DFT results

formula	space group	theory	remark	result
LaBiSc2O6	R3	hybrid DFT (HSE06)	without LO-TO splitting	top optical phonon 684 cm⁻¹
SnHf2N MAX phase	-	Eliashberg theory (on r2SCAN's linear response, with PBEsol's spin-orbit correction)	-	Sommerfeld coefficient γ in r2SCAN, with any correction for spin-orbit coupling 5.12 mJ/(mol K²); superconducting temperature by anisotropic Eliashberg theory in r2SCAN, with any correction for spin-orbit coupling 1.6 K; electron-phonon coupling λ 0.51; superconducting temperature by isotropic Eliashberg theory 1.5 K; London penetration depth without defects in r2SCAN, with any correction for spin-orbit coupling 44 nm; coherence length without defects in r2SCAN, with any correction for spin-orbit coupling 459 nm